First-principles data

r2SCAN+U run on Cu₂Cs₃O₅ (Cmcm, #63) finished: total spin moment = 0.00 μB/formula unit
rev-vdW-DF2 run on RuCeAsO (P4/nmm, #129) finished: total spin moment = 0.65 μB/formula unit